Computed values

Compound	Space group	Theory	Result
LaMn6Sn4Ge2	P6/mmm	r²SCAN	saturation magnetisation μ_0M_s 1.01 T; DOS spin polarization at EF -31 %
C16H28N2O4	No. 2	r2SCAN+rVV10	C 2p orbital occupancy per atom 2.8; carbon 2p band centre (filled states only, valence band top at zero) -5.74 eV; H 1s orbital occupancy per atom 0.7; hydrogen 1s band centre (filled states only, valence band top at zero) -5.99 eV; O 2p orbital occupancy per atom 4.5; oxygen 2p band centre (filled states only, valence band top at zero) -4.52 eV
Ag1 Ga1 Se4 Zn2	No. 121	r²SCAN	most intense Raman peak 201 cm-1; percentage of the total Raman spectral area in the strongest line 33; Raman scattering efficiency of the most intense mode 1100 ×10⁻⁹ per cm per sr; Raman scattering efficiency integrated over the whole spectrum 3100 ×10⁻⁹ per cm per sr; mean optical dielectric constant 7.07
Li4FeO4	P-1	HSE06	theoretical minimum direct energy gap 1.90 eV